We ran HSE06+D3(BJ) on 1T-Gd2CCl2 (remark: other calculations of this phase find no net moment) and found that its magnetic moment is 14.0 μB/formula unit.
We ran r2SCAN meta-GGA on tetragonal Pu5AgHg2 (space group I4/mmm, no. 139) and found that its total magnetic moment is 30.67 μB/formula unit.
When tetragonal Eu2O2I (space group I4/mmm, no. 139) is calculated with r2SCAN meta-GGA (remark: the magnetic order is undecided), the magnetic moment per formula unit is 13.0 μB.
We ran sX-LDA on cubic Gd3ScN (space group Pm-3m, no. 221) (remark: another spin order may be lower) and found that its total spin moment is 25.97 μB per formula unit.